Computed values

LDA run on CO2 (Pbcn) finished: conventional cell volume = 151.2 Å³, number of atoms in the cell = 12
r2SCAN run on Li2NbO6Ta (P1) finished: conventional cell volume = 122.8 Å³, number of atoms in the cell = 10